Calculated properties

We ran TM on NbMo₂SiC₄ (P3m1, trigonal) and found that its unit cell volume (8 atoms) is 96.98 Å³ and its volume per atom is 12.12 Å³. We ran r2SCAN+U on Mg₄FeO₅ (P1̄, triclinic) and found that its unit cell volume (10 atoms) is 94.90 Å³. When AuScPb₂ (Fm3̄m, cubic) is calculated with PET-MAD-S 1.6 (machine-learned potential), the unit cell volume is 388.0 Å³ and the number of atoms in the cell is 16. When K2Al2SeS3 (P1) is calculated with r²SCAN, the unit cell volume is 221.1 Å³ and the number of formula units Z is 1. When Ta₃Mo₈ (C2/m, monoclinic) is calculated with EAM (force field), the unit cell volume (Z = 2) is 355.9 Å³. When LaAuGa₅ (P4/mmm, tetragonal) is calculated with r²SCAN, the unit cell volume is 144.1 Å³ and the number of formula units Z is 1. We ran EAM (force field) on Fe₂CoPt₃ (P2/m, monoclinic) and found that its unit cell volume (Z = 1) is 77.01 Å³ and its volume per atom is 12.84 Å³. When Ca₂TmNbO₆ (Imm2, orthorhombic) is calculated with r²SCAN, the unit cell volume (20 atoms) is 282.4 Å³. We ran SevenNet-0 (machine-learned potential) on ScInN₂ (R3̄m, rhombohedral) and found that its unit cell volume (hexagonal axes) is 294.0 Å³ and its number of formula units Z is 6. We ran PET-OMat-S (machine-learned potential) on Sn₅GeSi₃C (Cm, monoclinic) and found that its unit cell volume (20 atoms) is 511.6 Å³. When Cu2MgCo3O8 (R-3m) is calculated with r²SCAN, the unit cell volume (hexagonal axes, 42 atoms) is 398.6 Å³. When Nb₉Ni₄Si (I4/mcm, tetragonal) is calculated with r²SCAN, the unit cell volume is 860.7 Å³ and the number of formula units Z is 4. We ran r2SCAN+rVV10 on AgGaSn₂Bi₄ (P3m1, trigonal) and found that its unit cell volume is 2462 Å³ and its number of atoms in the cell is 80. We ran HSE06 on Li₄WO₅ (P1̄, triclinic) and found that its unit cell volume (Z = 2) is 177.4 Å³. When BaAg₂As₂ (I4/mmm, tetragonal) is calculated with PBE, the unit cell volume (Z = 2) is 239.7 Å³. When Fe3Co3Ni (I4mm) is calculated with PBEsol, the unit cell volume is 152.1 Å³ and the number of atoms in the cell is 14. When Li2As (Fm-3m) is calculated with PBEsol, the unit cell volume is 214.3 Å³ and the number of atoms in the cell is 12. When Rb₄OBr₂ (I4/mmm, tetragonal) is calculated with optPBE-vdW, the unit cell volume is 521.2 Å³ and the number of formula units Z is 2. When Cr2FeRuN (P4/mmm) is calculated with MACE-MPA-0 (machine-learned potential), the unit cell volume is 52.95 Å³ and the number of atoms in the cell is 5. We ran PBE on GeSi₃ (P3m1, trigonal) and found that its unit cell volume is 85.02 Å³ and its number of formula units Z is 1. We ran rSCAN on ScHfIrRh (F4̄3m, cubic) and found that its unit cell volume is 272.0 Å³ and its number of formula units Z is 4. We ran r2SCAN+rVV10 on Ra₂HgSb₂ (Ibam, orthorhombic) and found that its unit cell volume is 805.0 Å³ and its number of atoms in the cell is 20. We ran PBEsol on Zr₂TaC₃ (Immm, orthorhombic) and found that its unit cell volume (Z = 2) is 144.5 Å³. We ran PET-OMAD-S+D3(BJ) (machine-learned potential) on WMo₂Se₆ (P6̄m2, hexagonal) and found that its unit cell volume is 173.7 Å³, its number of formula units Z is 1 and its volume per atom is 19.30 Å³.